First-principles data

La<sub>2</sub>HfRh<sub>3</sub>As<sub>4</sub> (P-4m2, no. 115); r2SCAN meta-GGA; states at the Fermi level 0.28 per eV per atom
SrMg3TiN4 (Cm); HSE06 hybrid DFT; calculated least direct gap 3.52 eV; calculated band gap with spin-orbit coupling 3.36 eV
NiPd4 (I4/mmm); r2SCAN meta-GGA; interband ε2 (3 eV) 9.4; interband ε2 (5 eV) 5.1
V<sub>4</sub>TiC<sub>5</sub> (R-3m, no. 166); MN15-L; density of states within about 0.2 eV of the Fermi level 0.347 states/eV per atom
amorphous aluminum yttrium oxide (Y/(Al+Y) = 0.2); r2SCAN with HSE06's shift (remark: a learned potential made the glass); calculated Tauc gap 5.669 eV; refractive index at 633 nm 1.730
Sr<sub>3</sub>Rh<sub>2</sub>Zn (R-3c, no. 167); r2SCAN meta-GGA; absorption of a small sphere in water (400 to 700 nm) 22 μm²/μm³; absorption of a small sphere in water (700 to 1350 nm) 7.0 μm²/μm³
Zr<sub>2</sub>Ga<sub>3</sub> (Fdd2, no. 43); r2SCAN meta-GGA; density 7.25 g/cm³; energy above competing phases -3 meV/atom; cohesive energy 4.67 eV/atom; states at Fermi level 0.46 per eV per atom
Nb<sub>2</sub>Co<sub>2</sub>Pd (P4/mbm, no. 127); r2SCAN meta-GGA; permittivity at 633 nm (ε1) 9.6; permittivity at 633 nm (ε2) 28
cubic diamond (C), S at a substitutional site paired with O at a substitutional site; HSE06 hybrid DFT (remark: O_C–S_C(-1) has rearranged away from the named sites); net spin moment (charge -1) 1 μB
SrMoCO<sub>2</sub> (P4/mmm, no. 123); HSE06 hybrid DFT (remark: doubtful: it includes the strain energy of another functional's geometry); formation energy -1.22 eV per atom
CoCu (R-3m, no. 166); r2SCAN meta-GGA; density 9.06 g/cm³; energy above competing phases 119 meV/atom; cohesive energy 4.19 eV/atom; states at Fermi level 0.51 per eV per atom
WPd<sub>3</sub>Pt<sub>12</sub> (P4/mmm, no. 123); r2SCAN meta-GGA; net magnetic moment 0.09 μB per atom